DFT results

- ZnGeSi2N4 (I-4): r2SCAN+rVV10 density of states within about 0.2 eV of the Fermi level 0.083 states/eV per atom
- orthorhombic UBiCsO6 (#74): r2SCAN energy above hull 18 meV/atom, cohesive energy 5.04 eV/atom, density 6.66 g/cm³, formation energy with spin-orbit coupling -2.184 eV/atom